Computed values

clinopyroxene magnesium metagermanate in C2/c
functional: DD-RSH-CAM with spin-orbit coupling
computed Eg^dir − Eg (DD-RSH-CAM): 0.13 eV

bismuth tantalum oxide (Bi₃TaO₇) in P-1
functional: DD-RSH-CAM with spin-orbit coupling
computed Eg^dir − Eg (DD-RSH-CAM): 0.12 eV

Ba3Zr2O7 in I4/mmm
functional: DD-RSH-CAM with spin-orbit coupling
computed Eg^dir − Eg (DD-RSH-CAM): 0.22 eV